Crystal  Space group  Case  Functional  Remark  Result
bixbyite yttrium oxide  -  complex of interstitial O and a Ge-on-Y substitution  DFT (r2SCAN)  Ge_Y–O_i(-1) is lower with its parts further apart  binding energy (energy released on pairing) for (Ge(Y)–O(i))′ formed from Ge(Y)• + O(i)′′ 0.35 eV
P63/mmc Hf(10-11) on F-43m ZnSe(110)  -  -  r2SCAN+rVV10  this method failed a lab check: work of separation  work of separation W_sep 2.14 J m-2
CaMg2S3  P-3m1  -  DFT (r2SCAN)  -  conduction-band effective mass 0.52 m₀
Ba4ZrOs3O12  R-3m  -  DFT (r2SCAN)  -  principal EFG component Vzz at the Zr site 1.63 ×10²¹ V/m²; η of the EFG at Zr 0.00; size of the Zr NMR quadrupolar coupling CQ 6.92 MHz; highest-frequency Zr NQR line 2.08 MHz
CaNbO4  P-1  electrons  HSE06+SOC  -  Seebeck coefficient (1e+18 cm⁻³ doping, 600 K) -754 uV/K; Seebeck coefficient (1e+19 cm⁻³ doping, 600 K) -556 uV/K; Seebeck coefficient (1e+20 cm⁻³ doping, 600 K) -358 uV/K; Seebeck coefficient (1e+21 cm⁻³ doping, 600 K) -166 uV/K
SrCu(SeO3)2  C2/c  -  DFT (r2SCAN)  -  elastic tensor component C11 59.8 GPa; elastic tensor component C12 29.7 GPa; elastic tensor component C13 39.4 GPa; elastic tensor component C22 106 GPa; elastic tensor component C23 48.7 GPa; elastic tensor component C33 98.6 GPa
ordered Ga0.75Al0.25P  I-42m  H at an interstitial site  DD-RSH-CAM  -  transition level (+/-) above Ev 1.36 eV; transition level (+/-) below Ec 1.00 eV
L21 Au2HfIn  -  (211) surface  DFT (PBEsol)  -  work function φ 4.29 eV
ScTiCu4ZnAl  P4/mmm  -  DFT (r2SCAN)  -  E_f -0.32 eV atom⁻¹
Y2RhIrGa4  Amm2  -  DFT (r2SCAN)  -  bare intraband plasma frequency ħω_p 4.58 eV; minimum unscreened ħω_p over polarizations 4.16 eV; lowest plasmon energy 14.75 eV; localized surface plasmon resonance quality factor −ε1/ε2 at 633 nm 0.06; total solar absorptance of an opaque surface 43 %; fraction of daylight transmitted by a 10-nm-thick film 31 %
MgCd2Be2Te5  I-4m2  -  DFT (r2SCAN)  -  hole eff. mass (directional harmonic avg.) 0.342 m₀
EuTi(BO3)2  R-3  -  DFT (r2SCAN)  -  conduction-band effective mass 3.50 m₀
B35 iron germanide  -  uniaxial [1-100] strain of -2.4%  hybrid DFT (HSE06)  -  lowest zone-centre optic mode frequency (negative when imaginary) 95.61 1/cm
Sr3P6O6N8  P-3  C on N's site, site 2d at 1/3 2/3 0.58  r2SCAN with HSE06 band edges  further charges may be stable  ZPL energy for electron capture by the 0 charge state 4.64 eV; mean energy of the phonons coupled to electron capture by a center of charge 0 94 meV; luminescence peak if a centre of charge 0 captures an electron radiatively 3.52 eV
Cu8Au4In  Pmm2  -  DFT (r2SCAN)  -  In 5p PDOS per atom integrated over occupied states 2.4; occupied In 5p band centre relative to EF -3.55 eV
LaCd2SnGe  I4mm  -  r2SCAN+SOC  -  theoretical Eg 0.00 eV
WMoTe2Se2  P-6m2  N on Te's site, in the growth that favours it most  r2SCAN+rVV10 with HSE06 band edges  -  formation energy with the Fermi level at midgap 1.28 eV
Ti7Al24Sb  P4/mmm  -  DFT (r2SCAN)  -  volume 16.1 Å^3/atom
MgAl2S4  R-3m  F on S's site, site 6c at 0 0 0.3  r2SCAN+rVV10 with HSE06 band edges  -  N_unpaired (q = +1) 0.00; N_unpaired (q = 0) 1; N_unpaired (q = -1) 0.00
tetragonal LuPO4(100) on a tetragonal CuInSe2(101) substrate  -  -  r2SCAN+rVV10  -  work of separation W_sep 0.336 J m-2; shortest nearest-neighbor distance across the interface 2.26 Å; potential step due to the interface dipole 0.0268 eV
ordered TaCoGe0.5Si0.5  P-4m2  (112) surface, NM calculation  DFT (r2SCAN)  -  surface ionization potential (IP) 4.50 eV
CaLaN  P4/nmm  -  r2SCAN+rVV10  -  ρ × λ (worst axis) 111 ×10⁻¹⁶ Ω m²; degree of transport spin polarisation -32 %
amorphous SiC:H (29 at.% Si, 38 at.% C and 33 at.% H, mass density 2.379 g cm⁻³)  -  -  r2SCAN+rVV10  a learned potential made the glass; this method failed its lab check; its conductivities tend to be low  Allen-Feldman thermal conductivity at 300 K 1.02 W/(m·K); thermal diffusivity coefficient at 300 K 0.500 mm²/s
MgGaAlSe2STe  P1  -  N12  doubtful  hole eff. mass (directional harmonic avg.) 1.142 m₀